DFT results

Crystal, Space group, Method, Net moment [μB/formula unit]
monoclinic Cs2GeI2Br4, "C2/m, monoclinic", HSEsol, 0.00
triclinic rubidium barium iron bromide RbBaFe2Br8, "P-1, triclinic", r2SCAN+U+rVV10, 0.00